Sr3FeVO7 (I4mm)
functional: DFT (r2SCAN)
total magnetic moment per formula unit: 0.08 μB

Al2VO5 (Cmcm)
functional: r2SCAN+U
total magnetic moment per formula unit: 1.00 μB

Ag6MnNi2O6 (C2/c)
functional: DFT (r2SCAN)
total magnetic moment per formula unit: 0.00 μB

Ta6Mn4CoPd (I4/mmm)
functional: WC
remark: another spin order may be lower
total magnetic moment per formula unit: 1.62 μB

KRhF6 (R-3)
functional: HISS
remark: other calculations of this phase find no net moment
total magnetic moment per formula unit: 2.0 μB

RuBr3 (ruthenium(III) bromide) (C2/m)
functional: rVV10
remark: another spin order may be lower
total magnetic moment per formula unit: 1.0 μB

Sr2(VO)3(SeO3)5 (Pnma)
functional: r2SCAN+D3
remark: in its own antiferromagnetic order
total magnetic moment per formula unit: 0.00 μB

YAuTe2 (P-421m)
functional: DFT (r2SCAN)
total magnetic moment per formula unit: 0.00 μB